We ran r²SCAN with HSE06 band edges on Nb on Hf's site in CaHfS3 in Pnma (remark: further charges may be stable) and found that its unpaired electrons (charge +1) is 0.00, its unpaired electrons (charge 0) is 1, its unpaired electrons (charge -1) is 2 and its unpaired electrons (charge -2) is 3.
We ran GGA-PBEsol on a neutral V_{B} center in cubic LiCa4B3N6 in Im-3m (28-atom host supercell) and found that its calculated widest gap near the Fermi level is 1.509 eV and its calculated gap between filled and empty levels is 0.000 eV.